Computed values

orthorhombic Ga5Ti3 [Pmmm], Vac_Ga (q = 0) defect (site 4 of 4), supercell size: 32 atoms
functional: DFT-r2SCAN
electronic DOS in a window of about ±0.4 eV centered on the Fermi energy: 0.533 states/eV per atom